First-principles data

CaGa4Pd (Cmcm, no. 63) was studied in DFT-r2SCAN, where its elastic stiffness constant C44 equals 37.6 GPa, its elastic stiffness constant C55 equals 48.8 GPa and its elastic stiffness constant C66 equals 30.3 GPa.

Within r2SCAN+U, Ca2NbO6V (P21/c, no. 14) is found to have an elastic stiffness constant C11 of 282 GPa, an elastic stiffness constant C12 of 135 GPa, an elastic stiffness constant C13 of 103 GPa, an elastic stiffness constant C22 of 300 GPa, an elastic stiffness constant C23 of 103 GPa and an elastic stiffness constant C33 of 333 GPa.

Within DFT-r2SCAN, Y2Si9B36C (Cm) is found to have an elastic stiffness constant C44 of 170 GPa, an elastic stiffness constant C55 of 173 GPa, an elastic stiffness constant C66 of 120 GPa, an elastic stiffness constant C15 of 2.2 GPa, an elastic stiffness constant C25 of -3.6 GPa and an elastic stiffness constant C35 of 26.8 GPa.

Ir12Si7Sr2 (P-6, no. 174) was studied in DFT-r2SCAN, where its elastic stiffness constant C11 equals 327 GPa, its elastic stiffness constant C12 equals 163 GPa, its elastic stiffness constant C13 equals 188 GPa, its elastic stiffness constant C33 equals 305 GPa and its elastic stiffness constant C44 equals 130 GPa.

Co3CrLa4O12 (P-1, no. 2) was studied in r2SCAN+U, where its elastic stiffness constant C45 equals 1.4 GPa, its elastic stiffness constant C46 equals 0.6 GPa and its elastic stiffness constant C56 equals 0.7 GPa.

Within DFT-r2SCAN, Ca2YPd3 (Cmmm) is found to have an elastic stiffness constant C44 of 24.7 GPa, an elastic stiffness constant C55 of 24.9 GPa and an elastic stiffness constant C66 of 30.4 GPa.

Ta3V2W3 (Immm, no. 71) was studied in DFT-r2SCAN, where its elastic stiffness constant C44 equals 91.5 GPa, its elastic stiffness constant C55 equals 75.2 GPa and its elastic stiffness constant C66 equals 78.2 GPa.

CrO(PO4) (P-1) was studied in r2SCAN+U, where its elastic stiffness constant C24 equals 6.3 GPa, its elastic stiffness constant C25 equals 6.3 GPa, its elastic stiffness constant C26 equals -2.1 GPa, its elastic stiffness constant C34 equals 4.4 GPa, its elastic stiffness constant C35 equals 33.2 GPa and its elastic stiffness constant C36 equals 6.5 GPa.

Within DFT-r2SCAN, AlNi2Y2 (C2/c, no. 15) is found to have an elastic stiffness constant C44 of 30.1 GPa, an elastic stiffness constant C55 of 41.9 GPa, an elastic stiffness constant C66 of 41.4 GPa, an elastic stiffness constant C15 of -7.1 GPa, an elastic stiffness constant C25 of 5.7 GPa and an elastic stiffness constant C35 of -5.8 GPa.

Within DFT-r2SCAN, BaSrAg3 (Cmcm) is found to have an elastic stiffness constant C44 of 17.2 GPa, an elastic stiffness constant C55 of 19.2 GPa and an elastic stiffness constant C66 of 16.3 GPa.

Co2RuY2 (C2/c, no. 15) was studied in DFT-r2SCAN, where its elastic stiffness constant C44 equals 41.8 GPa, its elastic stiffness constant C55 equals 50.4 GPa, its elastic stiffness constant C66 equals 29.6 GPa, its elastic stiffness constant C15 equals -18.2 GPa, its elastic stiffness constant C25 equals 9.7 GPa and its elastic stiffness constant C35 equals -11.3 GPa.

Within DFT-r2SCAN, BaGaN (Cmcm) is found to have an elastic stiffness constant C44 of 40.5 GPa, an elastic stiffness constant C55 of 34.6 GPa and an elastic stiffness constant C66 of 13.1 GPa.

Within DFT-r2SCAN, BaMgZnAl2 (Imm2) is found to have an elastic stiffness constant C44 of 41.7 GPa, an elastic stiffness constant C55 of 42.8 GPa and an elastic stiffness constant C66 of 30.4 GPa.

Within DFT-r2SCAN, Rh3Y4Zn (Pmmm, no. 47) is found to have an elastic stiffness constant C44 of 46.2 GPa, an elastic stiffness constant C55 of 39.6 GPa and an elastic stiffness constant C66 of 42.3 GPa.

Within r2SCAN+rVV10, CuPS4 (C2/c, no. 15) is found to have an elastic stiffness constant C11 of 99.9 GPa, an elastic stiffness constant C12 of 8.6 GPa, an elastic stiffness constant C13 of 24.0 GPa, an elastic stiffness constant C22 of 12.7 GPa, an elastic stiffness constant C23 of 8.7 GPa and an elastic stiffness constant C33 of 19.5 GPa.

Within r2SCAN+rVV10, Ba4TiSb4 (P42/nmc) is found to have an elastic stiffness constant C11 of 52.7 GPa, an elastic stiffness constant C12 of 31.6 GPa, an elastic stiffness constant C13 of 19.4 GPa, an elastic stiffness constant C33 of 60.5 GPa, an elastic stiffness constant C44 of 12.9 GPa and an elastic stiffness constant C66 of 28.4 GPa.

Within r2SCAN+rVV10 and r2SCAN, defect chalcopyrite CdGa2Se4 is found to have an elastic stiffness constant C16 of -1.2 GPa.

La6NiGe2S14 (P3) was studied in DFT-r2SCAN, where its elastic stiffness constant C11 equals 107 GPa, its elastic stiffness constant C12 equals 40.7 GPa, its elastic stiffness constant C13 equals 45.6 GPa, its elastic stiffness constant C33 equals 92.6 GPa, its elastic stiffness constant C44 equals 36.5 GPa and its elastic stiffness constant C14 equals 1.7 GPa.

Al4BaO8Sr (Imm2, no. 44) was studied in DFT-r2SCAN, where its elastic stiffness constant C11 equals 153 GPa, its elastic stiffness constant C12 equals 52.7 GPa, its elastic stiffness constant C13 equals 44.7 GPa, its elastic stiffness constant C22 equals 193 GPa, its elastic stiffness constant C23 equals 68.4 GPa and its elastic stiffness constant C33 equals 151 GPa.

Cr4CuMgSe8 (F-43m, no. 216) was studied in DFT-r2SCAN, where its elastic stiffness constant C11 equals 102 GPa, its elastic stiffness constant C12 equals 60.4 GPa and its elastic stiffness constant C44 equals 24.1 GPa.

Within DFT-r2SCAN, CuNZr2 (Cmcm, no. 63) is found to have an elastic stiffness constant C44 of 80.4 GPa, an elastic stiffness constant C55 of 92.0 GPa and an elastic stiffness constant C66 of 33.6 GPa.

Ga4Pt3 (C2/m, no. 12) was studied in DFT-r2SCAN, where its elastic stiffness constant C44 equals 36.9 GPa, its elastic stiffness constant C55 equals 37.9 GPa, its elastic stiffness constant C66 equals 27.0 GPa, its elastic stiffness constant C15 equals -10.2 GPa, its elastic stiffness constant C25 equals -14.5 GPa and its elastic stiffness constant C35 equals 22.1 GPa.

Mo3VW (Cmcm, no. 63) was studied in DFT-r2SCAN, where its elastic stiffness constant C44 equals 94.8 GPa, its elastic stiffness constant C55 equals 164 GPa and its elastic stiffness constant C66 equals 94.6 GPa.

Within DFT-r2SCAN, Ir3RhSi4 (Pm, no. 6) is found to have an elastic stiffness constant C46 of -1.3 GPa.

Within DFT-r2SCAN, Ge3Mn2RhSc3 (Amm2, no. 38) is found to have an elastic stiffness constant C11 of 180 GPa, an elastic stiffness constant C12 of 60.7 GPa, an elastic stiffness constant C13 of 81.7 GPa, an elastic stiffness constant C22 of 179 GPa, an elastic stiffness constant C23 of 61.7 GPa and an elastic stiffness constant C33 of 200 GPa.

O4S3Sc4 (Amm2, no. 38) was studied in DFT-r2SCAN, where its elastic stiffness constant C11 equals 242 GPa, its elastic stiffness constant C12 equals 73.7 GPa, its elastic stiffness constant C13 equals 52.4 GPa, its elastic stiffness constant C22 equals 251 GPa, its elastic stiffness constant C23 equals 63.6 GPa and its elastic stiffness constant C33 equals 197 GPa.

Within DFT-r2SCAN, Au5MgZn (P4/mmm, no. 123) is found to have an elastic stiffness constant C11 of 145 GPa, an elastic stiffness constant C12 of 104 GPa, an elastic stiffness constant C13 of 111 GPa, an elastic stiffness constant C33 of 139 GPa, an elastic stiffness constant C44 of 31.4 GPa and an elastic stiffness constant C66 of 7.4 GPa.

Within DFT-r2SCAN, CoGe2Nd2 (C2/m, no. 12) is found to have an elastic stiffness constant C11 of 102 GPa, an elastic stiffness constant C12 of 49.1 GPa, an elastic stiffness constant C13 of 32.4 GPa, an elastic stiffness constant C22 of 154 GPa, an elastic stiffness constant C23 of 38.1 GPa and an elastic stiffness constant C33 of 149 GPa.

LaMg5P4 (P-3m1, no. 164) was studied in DFT-r2SCAN, where its elastic stiffness constant C11 equals 121 GPa, its elastic stiffness constant C12 equals 54.7 GPa, its elastic stiffness constant C13 equals 38.4 GPa, its elastic stiffness constant C33 equals 117 GPa, its elastic stiffness constant C44 equals 41.1 GPa and its elastic stiffness constant C14 equals -10.9 GPa.

Within r2SCAN+rVV10, C12H12Cl2CuN4O10 (P-1) is found to have an elastic stiffness constant C11 of 17.4 GPa, an elastic stiffness constant C12 of 12.2 GPa, an elastic stiffness constant C13 of 14.1 GPa, an elastic stiffness constant C22 of 33.1 GPa, an elastic stiffness constant C23 of 20.3 GPa and an elastic stiffness constant C33 of 34.7 GPa.

Within DFT-r2SCAN, AgIn8Sr2 (P4/mmm, no. 123) is found to have an elastic stiffness constant C11 of 70.1 GPa, an elastic stiffness constant C12 of 21.0 GPa, an elastic stiffness constant C13 of 30.6 GPa, an elastic stiffness constant C33 of 63.2 GPa, an elastic stiffness constant C44 of 22.8 GPa and an elastic stiffness constant C66 of 19.4 GPa.

Al2As2Sr (R-3m, no. 166) was studied in r2SCAN+rVV10, where its elastic stiffness constant C11 equals 127 GPa, its elastic stiffness constant C12 equals 28.1 GPa, its elastic stiffness constant C13 equals 33.6 GPa, its elastic stiffness constant C33 equals 116 GPa, its elastic stiffness constant C44 equals 42.1 GPa and its elastic stiffness constant C14 equals 17.3 GPa.